According to r2SCAN0, HfIn7Sc7SrF48 (P1, #1) has a conventional cell volume of 1032 Å³, a number of atoms in the cell of 64 and a volume per atom of 16.12 Å³.
At the r2SCAN+D3(BJ) level, C5H6O2 (P21/c, #14) (remark: doubtful: two programs disagree under rVV10) shows a conventional cell volume (Z = 8) of 886.3 Å³.
At the DFT (PBEsol) level, MgGaInO4 (R3m, #160) shows a conventional cell volume (hexagonal axes) of 245.0 Å³ and a number of atoms in the cell of 21.
According to MACE-MPA-0 (machine-learned potential), GaRu2La2 (C2/c, #15) has a conventional cell volume of 441.6 Å³ and a number of atoms in the cell of 20.